RbClO4 (Pnma), (001) surface / DD-RSH-CAM, as a correction to r²SCAN+rVV10 / surface ionisation energy by DD-RSH-CAM: 10.91 eV / surface electron affinity by DD-RSH-CAM: -0.68 eV